Computed values

Crystal & Symmetry & Theory & Remark & Result \\
\hline
LiBiCl$_{4}$ & P2/c, No. 13 & r2SCAN+rVV10 & - & unit cell volume 296.9 Å³; number of formula units Z 2 \\
Na2MoO2S2 & C2/c & DFT-r2SCAN & - & unit cell volume 587.1 Å³; number of atoms in the cell 28 \\
MnMo$_{5}$ & Cmmm, No. 65 & DFT-PBEsol & not the ground state & unit cell volume (12 atoms) 175.7 Å³ \\
MgHfNiZn & F$\bar{4}$3m, No. 216 & DFT-r2SCAN & - & unit cell volume (Z = 4) 251.3 Å³; volume per atom 15.71 Å³ \\